Ag1 Ga1 Se3 Zn1 (No. 8), Ag_i migration, ion charge: 1, path: the easiest that leads in all three directions | r2SCAN+rVV10 on a learned potential's paths | 3D migration barrier 0.72 eV